Computed values

| crystal | symmetry | method | net magnetic moment [μB per formula unit] |
|---|---|---|---|
| SrMgAg5 | I-4m2 | revTPSS | 0.00 |